DFT results

When intermetallic LiMgNiIn (F-43m, cubic) is calculated with r²SCAN, the unit-cell volume is 248.8 Å³ and the number of formula units Z is 4.

We ran GGA-PBEsol on ScB$_{2}$C (Pmma, orthorhombic) and found that its volume of the unit cell is 75.99 Å³, its number of atoms in the cell is 8 and its volume per atom is 9.498 Å³.

When intermetallic LaThNi$_{2}$Cu$_{2}$ (Imm2, orthorhombic) is calculated with r²SCAN, the unit cell volume is 231.2 Å³, the number of atoms in the cell is 12 and the volume per atom is 19.27 Å³.

We ran r²SCAN on Hf$_{5}$MoC$_{6}$ (hafnium molybdenum carbide) (C2/m, monoclinic) and found that its unit cell volume is 288.1 Å³ and its number of formula units Z is 2.

We ran PET-OMAD-S (machine-learned potential) on Ga$_{2}$NP (P3m1, trigonal) and found that its volume of the unit cell (Z = 1) is 61.97 Å³ and its volume per atom is 15.49 Å³.

We ran GGA-PBEsol on hafnium monosilicide (Cmmm, orthorhombic) and found that its volume of the conventional unit cell (Z = 2) is 68.36 Å³.

We ran r²SCAN on KTlTe (potassium thallium telluride) (P6$_{3}$/mmc, hexagonal) and found that its unit cell volume is 214.3 Å³ and its number of formula units Z is 2.

We ran HSE on Fe6In2Sn3Pb (Imm2) (remark: not the ground state) and found that its conventional cell volume is 473.2 Å³ and its number of formula units Z is 2.